DFT results

At the r2SCAN+rVV10 level, rhombohedral RbNa2NpCl6 (R3, rhombohedral) shows a unit cell volume (hexagonal axes) of 863.1 Å³ and a number of formula units Z of 3.

According to MACE-MPA-0 (machine-learned potential), C15 NbCo2 has a unit cell volume (24 atoms) of 306.3 Å³.